* Zn2ZrO4 [Imma]: SevenNet-l3i5+D3(BJ) (machine-learned potential) unit-cell volume 339.0 Å³, number of atoms in the cell 28
* In2SiS [P-4m2, no. 115]: PBE0+SOC conventional cell volume 108.4 Å³, number of formula units Z 1